According to r2SCAN meta-GGA, hexagonal chromium tungsten molybdenum nitride (Cr₂WMoN₄) (space group P-6m2) has a cell volume of 73.26 Å³ and a number of formula units Z of 1. According to r2SCAN meta-GGA, monoclinic gadolinium rubidium thallium sulfide (Gd₃RbTl₂S₆) (space group C2/m) has a cell volume of 652.8 Å³ and a number of formula units Z of 2. At the r2SCAN meta-GGA level, tetragonal intermetallic Sc₂Rh₄GaAl (space group P4/mmm) shows a cell volume of 118.2 Å³, a number of formula units Z of 1 and a volume per atom of 14.78 Å³. According to DFT (PBE), orthorhombic TaNbSiGe (space group Pmm2) has a cell volume (8 atoms) of 133.6 Å³.